First-principles data

compound, space group, theory, VB spin splitting [meV], k-linear spin-splitting coefficient of the valence band [eV Å], conduction band spin-splitting energy [meV], conduction-band spin-splitting constant α [eV Å]
Cs3AcBi2Se6, C2/m, r2SCAN + spin-orbit coupling, 0.00, 0.00, 0.00, 0.00